Formula; Space group; Theory; Result
ZrGa3; Pm-3m; r²SCAN; cell volume V (4 atoms) 68.40 Å³
C8H8Br2O; P21; r2SCAN+rVV10; "cell volume V 423.7 Å³; number of formula units Z 2"
InGa3O6; R3; PBE+D3(BJ); "cell volume V (hexagonal axes) 323.3 Å³; number of atoms in the cell 30"
GaPd2Pr; Pnma; r²SCAN; "cell volume V 310.7 Å³; number of formula units Z 4"